Calculated properties

Q: What does DFT (r2SCAN) give for Be2Si2AsP3 (#5)?
A: The rms displacement u_rms of Be along [100] at T = 298 K is 0.086 angstrom, the root-mean-square displacement of beryllium atoms along b at 298 K is 0.086 angstrom, the 298 K rms displacement ⟨u_c²⟩^(1/2) of beryllium atoms is 0.086 angstrom, the rms displacement u_rms of Si along [100] at T = 298 K is 0.071 angstrom, the root-mean-square displacement of silicon atoms along b at 298 K is 0.072 angstrom and the 298 K rms displacement ⟨u_c²⟩^(1/2) of silicon atoms is 0.072 angstrom.

Task: estimate the BEEF-vdW result for the gallium carbide Ga3C (#166).
Answer: E_f 0.5 eV per atom

Q: What does DFT-PBEsol give for Sn_C in Ge6Si3C (#119) (on 1 of 5 sublattice sites)?
A: The average DOS within approximately ±0.4 eV of the Fermi level is 0.081 states/eV per atom.

Task: estimate the r2SCAN+rVV10 result for Bi2Se3 monolayer contacted by Al (110) (remark: the sheet didn't stay whole).
Answer: work of adhesion W_adh for rigid separation 1.63 J m-2, equilibrium interlayer distance d_eq 2.19 angstrom, work function Φ of the contact 4.13 eV and VL shift on addition of the two-dimensional layer 0.646 eV

Task: estimate the r2SCAN+rVV10 result for the silver bismuth tin selenide AgBiSnSe3 (#156).
Answer: compression modulus 56 GPa

Q: What does r2SCAN+SOC give for the barium gold tin sulfide BaAu2SnS4 (#23) (remark: The undoped crystal's own electrons and holes change the coefficient by 10 μV/K or more up to 10¹⁸ per cm³ at 900 K, and the second set's often at heavier doping and lower temperature too. Those values hang on the gap, and on giving electrons and holes the same relaxation time. r2SCAN usually makes a gap too narrow. HSE06 gives these bands a gap of 1.46 eV)?
A: The intrinsic S_aa(600 K) is -616 uV/K, the intrinsic S_aa(900 K) is -383 uV/K, the intrinsic Seebeck coefficient along the b axis at 600 K is 175 uV/K, the intrinsic Seebeck coefficient along the b axis at 900 K is 200 uV/K, the intrinsic Seebeck coefficient along the c axis at 600 K is -55 uV/K and the intrinsic Seebeck coefficient along the c axis at 900 K is 10 uV/K.

Q: What does PET-OMAD-S (machine-learned potential) give for the lithium beryllium phosphide LiBeP (#129) (-0.75% uniaxial strain parallel to [001])?
A: The elastic strain energy is 0.292 meV/atom and the axial stress under uniaxial loading (tensile positive) is -0.949 GPa.

Q: What does DFT (r2SCAN) give for intermetallic MnCo2Ni8 (#12)?
A: The manganese electric field gradient (V_zz) is 0.25 ×10²¹ V/m², the η of the EFG at Mn is 0.18, the magnitude of the Mn quadrupole coupling constant is 2.01 MHz, the frequency of the uppermost Mn NQR line is 0.600 MHz, the cobalt electric field gradient (V_zz) is 1.89 ×10²¹ V/m² and the η of the EFG at Co is 0.76.